Simulation summary

Compound  Space group  Method  Result
Mo2Ru  Fd-3m  HSE06  cell volume V (24 atoms) 363.6 Å³
Sn2TaV  I4mm  PBEsol  cell volume V (8 atoms) 162.7 Å³